Simulation summary

monoclinic C16H6F4N2O2 (P21/c)
functional: r2SCAN+D3(BJ)-ATM
volume of the unit cell (60 atoms): 606.5 Å³